1. Pb15TiO17 (space group Pmm2): r²SCAN ρ 8.78 g cm⁻³, formation energy with respect to competing phases 6 meV atom⁻¹, atomisation energy per atom 4.32 eV per atom